Calculated properties

crystal	space group	functional	remark	net moment [μB/formula unit]
Cu6Ge5O14(BO3)F	P1, #1	r²SCAN+U	-	0.00
WPt	Pmma, #51	DFT-r2SCAN	-	0.00
CeSb3S6	P21/m, #11	r²SCAN+rVV10	-	1.0
Mn2TiO6	C2/m, #12	r²SCAN+U	-	0.00
K7Ba2Ta3Se15	P21, #4	rev-vdW-DF2	-	0.00
BaY2CuO5	Pnma, #62	HSE06+D3	in its own antiferromagnetic order	0.00
GdPtHgMg	F-43m	DFT-r2SCAN	another spin order may be lower	7.29
B2 CoFe	Pm-3m, #221	DFT-PBE	-	4.56